Formula, Space group, Case, Theory, Remark, Result
AgHg4Se5, R3m, -, DFT (r2SCAN), -, density 7.55 g/cm3; E_hull (compound itself excluded from the hull) 46 meV atom⁻¹; crystal binding energy relative to isolated atoms 1.92 eV/atom; density of states at the Fermi level 0.33 per eV per atom
Mg2CdTe3(100) slab, #44, -, r2SCAN+rVV10, -, γ_surf 0.44 J m-2
RuPd3As2, #72, -, DFT (r2SCAN), -, elastic constant C11 216 GPa; elastic constant C12 109 GPa; elastic constant C13 84.9 GPa; elastic constant C22 279 GPa; elastic constant C23 120 GPa; elastic constant C33 221 GPa
Tl2MnI2Br2, #12, -, r2SCAN+U+rVV10, -, magnetization M 0.00 μ_B/atom
Li3TaO4(001) [C2/c]/MgO(100) [Fm-3m], -, -, r2SCAN+rVV10, -, interface separation energy 2.18 J m-2; closest atomic contact across the interface 2.04 Å; interface dipole potential 0.935 eV
Y2Mn2Ga2B, C2/m, -0.5% biaxial strain in the (100) plane, DFT (r2SCAN), -, cell length a 10.43 Å; lattice parameter b 3.733 Å; c 7.064 Å; density 6.281 g/cm3; average nearest-neighbor distance 2.283 Å; min. Ga–1NN distance 2.444 Å
InCrVF6, #149, -, r2SCAN+U, -, average Bader volume of In 30.9 Å³; average Bader volume of Cr 7.6 Å³; average Bader volume of V 10.9 Å³; average Bader volume of F 15.5 Å³
Ca2AuSb, Fm-3m, Au vacancy, hybrid DFT (HSE06), -, (+1/0) level relative to the valence band maximum 0.36 eV; (+1/0) level's depth below the conduction band minimum 0.00 eV
Sc3CoSn, #194, -, DFT (r2SCAN), -, magnetization M 0.00 μ_B/atom
Sn2Te3, #62, "2D sheet, number of layers: 2", vdW-DF3-opt2, -, cleavage energy Ecl 0.42 J m-2
Ni3CuInBi, #156, -, PBEsol+DMFT, -, max. long-lived d moment (PM state) 0.074 μ_B; largest instantaneous d-shell moment m_inst 0.949 μ_B; QP mass enhancement 1.290
AgZn2AlTe4, #121, -, DFT (r2SCAN), -, E_f -0.50 eV/atom
YV2Fe5Co5, #44, -, DFT (r2SCAN), -, ρλ product along the least favorable axis 21.6 ×10⁻¹⁶ Ω m²; spin polarisation of the current 60 %
ZrNi4Ru, #216, -, DFT (r2SCAN), -, Curie transition temperature 395 K; TMF 508 K; θCW 443 K; magnon bandwidth 732 meV
YSc2HfRh4, R-3m, -, DFT (r2SCAN), -, computed bandgap energy 0.00 eV
Rb2Fe4O7, #162, -, r2SCAN+U, -, average Bader volume of Rb 20.0 Å³; average Bader volume of Fe 8.5 Å³; average Bader volume of O 13.3 Å³
Pd6Cu5Bi, Cmmm, -, DFT (r2SCAN), -, Im ε_inter at ħω = 0.5 eV 74; Im ε_inter at ħω = 0.75 eV 44; Im ε_inter at ħω = 1 eV 32; Im ε_inter at ħω = 1.25 eV 28; Im ε_inter at ħω = 1.5 eV 25; Im ε_inter at ħω = 2 eV 19
GeSi2As3, #12, -, r2SCAN and r2SCAN+rVV10, -, frequency of the highest polar LO mode 504 cm⁻¹
Fm-3m CaO(100) on Pa-3 MgSe2(100), -, -, r2SCAN+rVV10 with HSE06 band edges, -, barrier height for holes going from CaO to MgSe2 0.77 eV; barrier height for electrons going from MgSe2 to CaO 3.41 eV
Pd2SnF12, #148, -, DFT (r2SCAN), -, mass loss as F2 in the first decomposition step 6.8 %
(CH3NH3)2NaRuBr6, #12, -, r2SCAN+rVV10, -, "mh* along b 3.0 m0; c-axis hole effective mass 4.1 m0; m*h,a 4.8 m0"
MFM-300(V(III)) (C16H8O10V2), -, -, r2SCAN+rVV10 and HSE06, -, elastic constant C11 45.6 GPa; elastic constant C12 43.9 GPa; elastic constant C13 22.1 GPa; elastic constant C33 116 GPa; elastic constant C44 23.0 GPa; elastic constant C66 6.5 GPa
Ba(N3)Cl, #11, -, DFT (r2SCAN), -, "constant-volume specific heat (Cv, 298 K) 0.446 J/g·K"
Ba3Al2Sn3, Cmcm, -, DFT (r2SCAN), -, computed band gap with SOC 0.00 eV
ordered Mg0.5Zn0.5O, #59, +3% (100) biaxial strain, rigid-ion Morse (force field), -, ΔE vs. the undeformed cell 17.70 meV atom⁻¹; mean biaxial stress (tension positive) 9.748 GPa
C3H12N12O2, #2, -, r2SCAN+rVV10, -, computed minimum direct energy gap 3.55 eV
CaAlSiH, P3m1, -, DFT (r2SCAN), -, powder SHG coefficient 142 pm/V; maximum SHG coefficient d for parallel pump and harmonic polarizations 281 pm/V; Miller coefficient 0.103 pm/V
Mg2ZnO3, #9, T = 600 K, DFT (r2SCAN), -, cubic-to-harmonic force ratio in percent at classical thermal displacements 28; % of heat-carrying phonon scattering from 4ph processes 9
B4CO4, #82, -, DFT (r2SCAN), -, total (electronic + ionic) dielectric constant 7.5
HfS2/TiNBr bilayer, -, -, r2SCAN+rVV10 with HSE06 band edges, this method failed a lab check: barrier for holes, barrier height for holes going from TiNBr to HfS2 -0.057 eV
V3Mn2Al, #99, -, DFT (r2SCAN), -, Curie transition temperature 1750 K; TMF 2560 K; θCW -3300 K; magnon bandwidth 749 meV
Zr8CO3, #12, -, MS-PBEl, -, average DOS within approximately ±0.4 eV of the Fermi level 0.625 states/eV per atom